Simulation summary

## ZnSe, Se-site vacancy next to a Se-site vacancy (VSe–VSe)
HSE06 results
(+4/+2) thermodynamic transition level above the valence band edge: 0.44 eV
(+4/+2) thermodynamic transition level below the conduction band edge: 1.98 eV
(+2/0) thermodynamic transition level above the valence band edge: 1.41 eV
(+2/0) thermodynamic transition level below the conduction band edge: 1.01 eV

## GaAs, As-site vacancy next to a Sn dopant on a Ga site (VAs–SnGa)
r2SCAN results
remark: Sn_Ga–v_As(-1) can rearrange into a lower defect; Sn_Ga–v_As can rearrange into a lower defect
(0/-1) thermodynamic transition level above the valence band edge: 0.56 eV

## DyOF (R-3m), Dy vacancy
r2SCAN with HSE06 band edges results
remark: 4f levels left out
(-2/-3) thermodynamic transition level above the valence band edge: 2.15 eV
(-2/-3) thermodynamic transition level below the conduction band edge: 4.51 eV

## BaNiO2 (Cmcm), O-site vacancy
HSE06 results
(+1/0) thermodynamic transition level above the valence band edge: 1.23 eV
(+1/0) thermodynamic transition level below the conduction band edge: 1.45 eV
(0/-1) thermodynamic transition level above the valence band edge: 1.70 eV
(0/-1) thermodynamic transition level below the conduction band edge: 0.98 eV

## β-Ga<sub>2</sub>O<sub>3</sub> (C2/m), F dopant on an O site next to a Ca dopant on a Ga site (FO–CaGa)
HSE06 results
(+1/0) thermodynamic transition level above the valence band edge: 0.45 eV
(+1/0) thermodynamic transition level below the conduction band edge: 3.73 eV

## Mg3N2 (Ia-3), O on N's site, site 24d at 0.28 0 0.25
DD-RSH-CAM results
remark: further charges may be stable
(+1/0) thermodynamic transition level above the valence band edge: 3.31 eV
(+1/0) thermodynamic transition level below the conduction band edge: 0.03 eV

## ScAlTeO<sub>6</sub> (P-31c), Mg dopant on an Al site (MgAl)
DD-RSH-CAM results
remark: further charges may be stable
(0/-1) thermodynamic transition level above the valence band edge: 2.06 eV
(0/-1) thermodynamic transition level below the conduction band edge: 5.09 eV

## lithium niobate-type MgTiO<sub>3</sub>, Li dopant on a Mg site (LiMg)
DD-RSH-CAM results
(+3/+2) thermodynamic transition level above the valence band edge: 1.64 eV
(+3/+2) thermodynamic transition level below the conduction band edge: 4.82 eV
(0/-1) thermodynamic transition level above the valence band edge: 1.86 eV
(0/-1) thermodynamic transition level below the conduction band edge: 4.59 eV

## Nb2O2(SO4)3 (Pna21), Ni on Nb's site, site 4a at 0.12 0.62 0.05
r2SCAN with HSE06 band edges results
(+1/0) thermodynamic transition level above the valence band edge: 0.92 eV
(+1/0) thermodynamic transition level below the conduction band edge: 3.83 eV
(0/-1) thermodynamic transition level above the valence band edge: 2.23 eV
(0/-1) thermodynamic transition level below the conduction band edge: 2.52 eV
(-1/-2) thermodynamic transition level above the valence band edge: 3.44 eV

## rock-salt BaTe, La dopant on a Ba site (LaBa)
r2SCAN+rVV10 with HSE06 band edges results
(+1/0) thermodynamic transition level above the valence band edge: 2.26 eV
(+1/0) thermodynamic transition level below the conduction band edge: 0.04 eV

## Hf<sub>2</sub>TeS<sub>6</sub> (C2/m), S-site vacancy (VS), site 4i at 0.49 0 0.74
HSE06 results
(+2/0) thermodynamic transition level above the valence band edge: 0.76 eV
(+2/0) thermodynamic transition level below the conduction band edge: 1.00 eV
(0/-1) thermodynamic transition level above the valence band edge: 1.53 eV
(0/-1) thermodynamic transition level below the conduction band edge: 0.23 eV
(-1/-2) thermodynamic transition level above the valence band edge: 1.56 eV
(-1/-2) thermodynamic transition level below the conduction band edge: 0.19 eV

## CuGaSeS (I2<sub>1</sub>2<sub>1</sub>2<sub>1</sub>), Si dopant on a Ga site (SiGa)
HSE06 results
(+1/0) thermodynamic transition level above the valence band edge: 1.72 eV
(+1/0) thermodynamic transition level below the conduction band edge: 0.02 eV

## 4H-SiC, Ga dopant on a Si site next to a B dopant on a C site (GaSi–BC)
r2SCAN results
remark: B_C–Ga_Si(+4) can rearrange into a lower defect; B_C–Ga_Si(+4) may not be converged; at or just beyond a band edge in HSE06
(+4/0) thermodynamic transition level above the valence band edge: -0.44 eV

## Ca<sub>5</sub>SeS<sub>4</sub> (C2/m), interstitial S (S<sub>i</sub>)
r2SCAN with HSE06 band edges results
(+2/+1) thermodynamic transition level above the valence band edge: 0.09 eV
(+2/+1) thermodynamic transition level below the conduction band edge: 3.14 eV
(+1/0) thermodynamic transition level above the valence band edge: 0.28 eV
(+1/0) thermodynamic transition level below the conduction band edge: 2.96 eV
(0/-2) thermodynamic transition level above the valence band edge: 3.06 eV
(0/-2) thermodynamic transition level below the conduction band edge: 0.17 eV

## Sr<sub>2</sub>Hf<sub>3</sub>O<sub>8</sub> (C2/m), Al dopant on a Hf site (AlHf), site 4h at 0 0.26 0.5
HSE06 results
(+2/+1) thermodynamic transition level above the valence band edge: 0.60 eV
(+2/+1) thermodynamic transition level below the conduction band edge: 5.35 eV
(+1/-1) thermodynamic transition level above the valence band edge: 1.11 eV
(+1/-1) thermodynamic transition level below the conduction band edge: 4.85 eV

## alpha-SnSe (Pnma), Br on Se's site
HSE06 results
remark: further charges may be stable
(+1/0) thermodynamic transition level above the valence band edge: 1.04 eV
(+1/0) thermodynamic transition level below the conduction band edge: 0.00 eV

## Ag<sub>2</sub>MgGeO<sub>4</sub> (I-4), Sr dopant on an Ag site (SrAg), site 2c at 0 0.5 0.25
HSE06 results
remark: further charges may be stable
(+1/0) thermodynamic transition level above the valence band edge: 1.93 eV
(+1/0) thermodynamic transition level below the conduction band edge: 0.05 eV

## stannite-type Cu<sub>2</sub>CdGeTe<sub>4</sub>, Cd-site vacancy (VCd)
r2SCAN+rVV10 with HSE06 band edges results
remark: further charges may be stable
(0/-1) thermodynamic transition level above the valence band edge: 0.04 eV
(0/-1) thermodynamic transition level below the conduction band edge: 0.65 eV
(-1/-2) thermodynamic transition level above the valence band edge: 0.15 eV
(-1/-2) thermodynamic transition level below the conduction band edge: 0.53 eV

## bixbyite In2O3 (Ia-3), B on In's site, site 24d at 0.28 0 0.25
r2SCAN with HSE06 band edges results
(+3/+2) thermodynamic transition level above the valence band edge: 0.55 eV
(+3/+2) thermodynamic transition level below the conduction band edge: 2.04 eV
(+1/0) thermodynamic transition level above the valence band edge: 1.08 eV
(+1/0) thermodynamic transition level below the conduction band edge: 1.52 eV

## PtSnTe (Pca2<sub>1</sub>), I dopant on a Te site (ITe)
r2SCAN with HSE06 band edges results
remark: further charges may be stable
(+1/0) thermodynamic transition level above the valence band edge: 0.16 eV
(+1/0) thermodynamic transition level below the conduction band edge: 0.01 eV

## NaPO<sub>3</sub>NH<sub>3</sub> (P6<sub>3</sub>), Cl dopant on an O site (ClO)
r2SCAN with HSE06 band edges results
(+1/-1) thermodynamic transition level above the valence band edge: 4.54 eV
(+1/-1) thermodynamic transition level below the conduction band edge: 2.52 eV

## SrHg2O2Cl2 (P21/c), F on O's site, site 4e at 0.33 0.08 1.0
r2SCAN with HSE06 band edges results
(+1/-1) thermodynamic transition level above the valence band edge: 2.06 eV
(+1/-1) thermodynamic transition level below the conduction band edge: 1.02 eV

## M'-LuTaO4 (P2/c), interstitial Ta
HSE06 results
(+2/+1) thermodynamic transition level above the valence band edge: 3.80 eV
(+2/+1) thermodynamic transition level below the conduction band edge: 1.95 eV
(+1/0) thermodynamic transition level above the valence band edge: 4.42 eV
(+1/0) thermodynamic transition level below the conduction band edge: 1.33 eV
(0/-1) thermodynamic transition level above the valence band edge: 4.73 eV
(0/-1) thermodynamic transition level below the conduction band edge: 1.02 eV

## cubic BN, S dopant on a N site next to a Mg dopant on a B site (SN–MgB)
HSE06 results
(+1/0) thermodynamic transition level above the valence band edge: 0.29 eV
(+1/0) thermodynamic transition level below the conduction band edge: 5.50 eV

## gamma-Y<sub>2</sub>Si<sub>2</sub>O<sub>7</sub> (P2<sub>1</sub>/c), Y-site vacancy (VY)
r2SCAN with HSE06 band edges results
(-2/-3) thermodynamic transition level above the valence band edge: 2.84 eV
(-2/-3) thermodynamic transition level below the conduction band edge: 3.89 eV

## enargite-type Cu<sub>3</sub>PSe<sub>4</sub>, N dopant on a Se site (NSe), site 2a at 0 0.15 0.62
r2SCAN with HSE06 band edges results
(0/-1) thermodynamic transition level above the valence band edge: 0.04 eV
(0/-1) thermodynamic transition level below the conduction band edge: 1.02 eV

## chalcopyrite LiAlTe<sub>2</sub>, F dopant on a Te site (FTe)
HSE06 results
remark: further charges may be stable
(+1/-1) thermodynamic transition level above the valence band edge: 1.78 eV
(+1/-1) thermodynamic transition level below the conduction band edge: 1.31 eV

## Bi3O2S3 (I4/mmm), F on O's site
HSE06 results
remark: further charges may be stable
(+1/0) thermodynamic transition level above the valence band edge: 0.84 eV
(+1/0) thermodynamic transition level below the conduction band edge: 0.00 eV

## LiBaAs (P-6m2), C dopant on an As site (CAs)
r2SCAN+rVV10 with HSE06 band edges results
(+3/+2) thermodynamic transition level above the valence band edge: 0.13 eV
(+3/+2) thermodynamic transition level below the conduction band edge: 1.09 eV
(+2/+1) thermodynamic transition level above the valence band edge: 0.18 eV
(+2/+1) thermodynamic transition level below the conduction band edge: 1.04 eV
(+1/0) thermodynamic transition level above the valence band edge: 0.40 eV
(+1/0) thermodynamic transition level below the conduction band edge: 0.82 eV

## Hf<sub>3</sub>TiO<sub>8</sub> (I-42m), Nb dopant on a Hf site (NbHf), site 4d at 0 0.5 0.25
HSE06 results
(+1/0) thermodynamic transition level above the valence band edge: 3.77 eV
(+1/0) thermodynamic transition level below the conduction band edge: 1.39 eV
(0/-1) thermodynamic transition level above the valence band edge: 4.31 eV
(0/-1) thermodynamic transition level below the conduction band edge: 0.84 eV

## LiGaSi<sub>2</sub>O<sub>6</sub> clinopyroxene (C2/c), Al dopant on a Si site (AlSi)
r2SCAN with HSE06 band edges results
remark: The perfect crystal gains by a distortion that a defect or a carrier set off in another calculation, so it is probably unstable at 0 K, and these numbers are for the undistorted form
(0/-1) thermodynamic transition level above the valence band edge: 1.55 eV
(0/-1) thermodynamic transition level below the conduction band edge: 4.97 eV

## cuspidine-type Pr<sub>4</sub>Ga<sub>2</sub>O<sub>9</sub>, Mg dopant on a Ga site (MgGa), site 4e at 0.15 0.19 0.62
HSE06 results
remark: 4f levels left out
(+2/+1) thermodynamic transition level above the valence band edge: 0.39 eV
(+2/+1) thermodynamic transition level below the conduction band edge: 4.76 eV
(+1/-1) thermodynamic transition level above the valence band edge: 0.97 eV
(+1/-1) thermodynamic transition level below the conduction band edge: 4.18 eV